Calculated properties

- NaAsS2 (C2/c): PBE magnetic moment 0.00 μB per formula unit
- Mo16Ni31Ir (Fmm2): PBEsol net magnetic moment 0.00 μB/formula unit
- BaHo2CuO5 (Pnma): revPBE (remark: in its own antiferromagnetic order; 4f moments left out) magnetic moment per formula unit 0.00 μB
- MnCo4O5 (P3m1): r2SCAN (remark: another spin order may be lower) total magnetic moment per formula unit 2.0 μB
- Hf2TiVO8 (Cm): PW91 (remark: another spin order may be lower) net moment per formula unit 1.00 μB
- CaAc2ZrTe6 (P21/c): rev-vdW-DF2 total spin moment 0.00 μB per formula unit
- La2ScAlO6 (I4/m): r2SCAN magnetic moment 0.00 μB/formula unit
- Gd2CoGa8 (P4/mmm): PBE+U magnetic moment 0.00 μB/formula unit
- Cd3Mn2O5 (R-3m): r2SCAN+U net moment per formula unit 0.00 μB
- Cs2PO3 (C2/m): r2SCAN total magnetic moment per formula unit 0.00 μB
- Ir12Co2Ru (I4/m): PBEsol (remark: another spin order may be lower) total magnetic moment 2.62 μB/formula unit
- C15 ScIr2: r2SCAN total spin moment 0.00 μB/formula unit
- K3ScBi2 (Ibam): r2SCAN magnetic moment 0.00 μB per formula unit
- Sr2Co2O5 (P4/mmm): r2SCAN+U net magnetic moment 0.00 μB per formula unit
- Ca2ZnN2 (I4/mmm): r2SCAN magnetic moment 0.00 μB per formula unit
- Hf9Hg5C8 (P-3m1): r2SCAN total magnetic moment 0.00 μB/formula unit
- NaHgAs (P63/mmc): r2SCAN+rVV10 total spin moment 0.00 μB per formula unit
- Si2As2S (Cc): r2SCAN+rVV10 total magnetic moment per formula unit 0.00 μB
- YSc7V7O28(NO4) (Fmm2): HSE06 total magnetic moment 0.00 μB/formula unit
- Lu2PdPt (Fm-3m): r2SCAN total spin moment 0.00 μB/formula unit
- ReO3-type titanous fluoride: PBE magnetic moment 1.0 μB per formula unit
- ThBiPo (Pnma): r2SCAN+rVV10 total spin moment 0.00 μB per formula unit
- CaZrTeO6 (P312): r2SCAN net magnetic moment 0.00 μB/formula unit
- BaCaZr2O6 (P42mc): r2SCAN net magnetic moment 0.00 μB/formula unit